Formula & Symmetry & Theory & Electrons per atom (filled shells, N 2p) & Band centre from the valence band top (filled shells, N 2p) [eV] & Electrons per atom (filled shells, H 1s) & Band centre from the valence band top (filled shells, H 1s) [eV] \\
\hline
C14H12N6O6Zn & #14 & r2SCAN+rVV10 & 3.3 & -4.88 & 0.5 & -6.92 \\